Calculated properties

compound, space group, theory, 4p orbital population per Ga atom (occupied states), "gallium 4p band centre (filled states only, Fermi level at zero) [eV]"
Zr2Co2Ga, "C2/c, No. 15", r2SCAN, 2.6, -2.94